Calculated properties

crystal & space group & method & result \\
\hline
Cd$_4$P$_2$RbSb & R-3m, #166 & HSE06 & volume of the conventional unit cell (hexagonal axes) 665.2 Å³; number of atoms in the cell 24 \\
CInNiRh$_2$ & P4/mmm, #123 & r2SCAN & volume of the conventional unit cell (5 atoms) 64.50 Å³ \\
Br$_8$CdCs$_3$In$_3$ & R-3m, #166 & r2SCAN+rVV10 & volume of the conventional unit cell (hexagonal axes) 1879 Å³; number of formula units Z 3 \\
Nb$_2$O$_3$Ta & P4/mmm, #123 & r2SCAN & volume of the conventional unit cell (Z = 1) 74.88 Å³; volume per atom 12.48 Å³ \\